First-principles data

Task: estimate the DFT (r2SCAN) result for CdIn₇ (Fm3̄m).
Answer: unit cell volume (32 atoms) 825.7 Å³ and volume per atom 25.80 Å³

Task: estimate the DFT (r2SCAN) result for Ag₅O(SO₄)₂ (Imm2).
Answer: unit-cell volume 451.5 Å³ and number of formula units Z 2

Task: estimate the PET-MAD-S 1.6 (machine-learned potential) result for zincblende gallium(III) arsenide.
Answer: cell volume (8 atoms) 182.5 Å³

Task: estimate the DFT (PBE) result for CaPSe₃ (P2₁/c).
Answer: unit cell volume (Z = 4) 513.4 Å³